Within DFT-PBE, NbWCN in P3m1 is found to have a unit-cell volume of 42.99 Å³ and a number of atoms in the cell of 4.
Rb2Li4Ac2BiSb3 in Cm, monoclinic was studied in DFT-HSE06, where its unit-cell volume (24 atoms) equals 778.3 Å³.
Within WC, Ag2InGaTe4 in I-4, tetragonal is found to have a unit-cell volume of 514.2 Å³ and a number of atoms in the cell of 16.
YHOSe in P21/m, monoclinic was studied in SevenNet-l3i5+D3(BJ) (machine-learned potential), where its unit-cell volume equals 133.5 Å³ and its number of formula units Z equals 2.
Within rev-vdW-DF2, Al2SeS in R3m, rhombohedral is found to have a unit-cell volume (hexagonal axes) of 280.4 Å³ and a number of formula units Z of 3.
Ti5C4H in C2/m, monoclinic was studied in DFT-r2SCAN, where its unit-cell volume (40 atoms) equals 405.2 Å³ and its volume per atom equals 10.13 Å³.
Within DFT-r2SCAN, Ca16Mg12Zn in Cm, monoclinic is found to have a unit-cell volume (Z = 2) of 1874 Å³.
SnPbGe2 in P-4m2, tetragonal was studied in MACE-MPA-0 (machine-learned potential), where its unit-cell volume (Z = 1) equals 121.3 Å³.